Calculated properties

Crystal  Symmetry  System  Functional  E_ad (intact N2, r2SCAN) [eV]
CaPt4Si2  P42/mnm  (211) surface  DFT-r2SCAN  -0.27